First-principles data

Ti2Mn2Rh2GaAl (space group P-4m2)
functional: r2SCAN
unit-cell volume: 114.6 Å³
number of formula units Z: 1

NaZnP (space group P6_3/mmc, hexagonal)
functional: MACE-MPA-0 (machine-learned potential)
unit-cell volume (6 atoms): 123.6 Å³

CdInGaO4 (space group Imma, orthorhombic)
functional: SevenNet-0 (machine-learned potential)
unit-cell volume: 369.7 Å³
number of atoms in the cell: 28

PtGe2Te3 (space group Immm, orthorhombic)
functional: PBEsol
unit-cell volume: 281.4 Å³
number of atoms in the cell: 12

MnP-type PdSi (space group Pnma, orthorhombic)
functional: PBEsol
unit-cell volume: 116.8 Å³
number of formula units Z: 4
volume per atom: 14.60 Å³

KRbNbBr2I4 (space group C2)
functional: PET-OMAD-S (machine-learned potential)
unit-cell volume (18 atoms): 648.2 Å³
volume per atom: 36.01 Å³

MgNiCu (space group Imma, orthorhombic)
functional: r2SCAN
unit-cell volume (12 atoms): 160.6 Å³

AgAuPdSn (space group Pmn21)
functional: rSCAN
unit-cell volume (8 atoms): 142.4 Å³
volume per atom: 17.80 Å³

NaAgPtF6 (space group P312, trigonal)
functional: PBEsol
unit-cell volume: 137.8 Å³
number of atoms in the cell: 9

tungstenite (WS2) (space group P6_3/mmc, hexagonal)
functional: LDA
unit-cell volume: 102.5 Å³
number of formula units Z: 2
volume per atom: 17.08 Å³

CuAu2 (space group C2/m, monoclinic)
functional: r2SCAN
unit-cell volume (12 atoms): 186.8 Å³

WNb2 (space group P-3m1, trigonal)
functional: r2SCAN
unit-cell volume (3 atoms): 51.40 Å³

W3Si5Ge (space group C2, monoclinic)
functional: SG4
unit-cell volume: 244.0 Å³
number of formula units Z: 2

ZnNi2V2O8 (space group Cmce)
functional: N12
unit-cell volume (Z = 4): 547.9 Å³

AgF (space group P6_3/mmc, hexagonal)
functional: PBEsol+D3(BJ)
remark: doubtful: it relaxed to a cell whose proportions differ from the given one's by over 8%
unit-cell volume (Z = 2): 52.32 Å³

HgCd2S2Se (space group Imm2, orthorhombic)
functional: r2SCAN
unit-cell volume (12 atoms): 321.7 Å³

W3Si4 (space group I4/mmm, tetragonal)
functional: r2SCAN
unit-cell volume (14 atoms): 192.4 Å³
volume per atom: 13.74 Å³

AlVO4 (space group Cmcm)
functional: r2SCAN
unit-cell volume (24 atoms): 258.0 Å³

BaAg4Te3 (space group R-3m, rhombohedral)
functional: r2SCAN+rVV10
unit-cell volume (hexagonal axes): 681.1 Å³
number of atoms in the cell: 24

Li2PbTeO6 (space group R-3, rhombohedral)
functional: r2SCAN+rVV10
unit-cell volume (hexagonal axes): 331.8 Å³
number of atoms in the cell: 30

LiPdIn2 (space group Fm-3m)
functional: PET-OMAD-S (machine-learned potential)
unit-cell volume (16 atoms): 276.5 Å³

ScZr4NbSi4 (space group P4/m, tetragonal)
functional: PET-OMat-S (machine-learned potential)
unit-cell volume (Z = 1): 183.3 Å³

LiGaTaP3 (space group Ama2, orthorhombic)
functional: PBEsol
unit-cell volume: 381.8 Å³
number of formula units Z: 4
volume per atom: 15.91 Å³

Rh4Ga2P (space group P4/mmm, tetragonal)
functional: r2SCAN
unit-cell volume (7 atoms): 96.81 Å³
volume per atom: 13.83 Å³

Al2S3 (space group R-3c, rhombohedral)
functional: LDA
unit-cell volume (hexagonal axes): 501.1 Å³
number of formula units Z: 6
volume per atom: 16.70 Å³

MoSeO4 (space group P2/m, monoclinic)
functional: LDA
unit-cell volume (Z = 1): 67.79 Å³

A15 Nb3Ge (space group Pm-3n, cubic)
functional: r2SCAN
unit-cell volume: 136.2 Å³
number of formula units Z: 2

VCrMnGe (space group F-43m, cubic)
functional: PBEsol
remark: doubtful
unit-cell volume: 192.4 Å³
number of atoms in the cell: 16
volume per atom: 12.03 Å³

Hf2ZrTiO8 (space group P-42m, tetragonal)
functional: PBE
unit-cell volume (12 atoms): 131.3 Å³

Ag2Al (space group Cmcm)
functional: SOGGA
unit-cell volume: 190.4 Å³
number of formula units Z: 4

La3ScSb2 (space group P-4m2)
functional: r2SCAN+rVV10
unit-cell volume: 187.0 Å³
number of atoms in the cell: 6

GaSbSTe2 (space group R3m, rhombohedral)
functional: PET-OMat-S (machine-learned potential)
unit-cell volume (hexagonal axes, 15 atoms): 407.4 Å³